r2SCAN predicts that RbAuCl4 (C2/c) has a unit cell volume (24 atoms) of 715.9 Å³ and a volume per atom of 29.83 Å³. r2SCAN gives tetragonal AlPO4 (P-4m2, no. 115) a cell volume V (24 atoms) of 250.3 Å³. r2SCAN+rVV10 gives rhombohedral FrK2Au3Bi2 (R-3m, no. 166) a conventional cell volume (hexagonal axes) of 778.6 Å³ and a number of atoms in the cell of 24. r2SCAN gives B19′ ZrCu martensite a cell volume V (Z = 2) of 69.72 Å³. r2SCAN predicts that trigonal Hg2Zr5N4 (P-3m1, no. 164) has a volume of the conventional unit cell (11 atoms) of 162.7 Å³. PBEsol predicts that hexagonal Co3PtNi3 (P63/m, no. 176) has a volume of the conventional unit cell of 156.7 Å³ and a number of formula units Z of 2. SevenNet-0+D3(BJ) (machine-learned potential) predicts that monoclinic Zn2Al2SiGeO8F2 (C2, no. 5) has a unit cell volume of 331.7 Å³ and a number of formula units Z of 2. PBEsol predicts that monoclinic Sc6Se2Te3S (C2, no. 5) has a cell volume V of 521.8 Å³ and a number of atoms in the cell of 24. PBEsol gives monoclinic TlSeO2F (P21/m, no. 11) a unit-cell volume (10 atoms) of 192.8 Å³. HSE06 predicts that monoclinic Ca2LaGa3HfSi2O14 (C2, no. 5) has a volume of the conventional unit cell of 587.0 Å³ and a number of atoms in the cell of 46. r2SCAN predicts that CsCl-type MgLu has a unit cell volume of 51.39 Å³ and a number of atoms in the cell of 2. r2SCAN predicts that HfV8W3 (P3m1) has a unit cell volume (Z = 1) of 174.8 Å³ and a volume per atom of 14.56 Å³. r2SCAN gives hexagonal NbCoRu (P63/mmc, no. 194) a unit cell volume (Z = 2) of 82.02 Å³. r2SCAN predicts that tetragonal Sr2Zn4AlGe3 (P-4m2, no. 115) has a volume of the unit cell of 201.0 Å³ and a number of atoms in the cell of 10. WC predicts that cubic VFe2Si (Fm-3m, no. 225) has a volume of the conventional unit cell of 174.3 Å³, a number of atoms in the cell of 16 and a volume per atom of 10.89 Å³. PBEsol predicts that rhombohedral Sc3AlO6 (R-3, no. 148) has a cell volume (hexagonal axes, Z = 6) of 653.4 Å³ and a volume per atom of 10.89 Å³.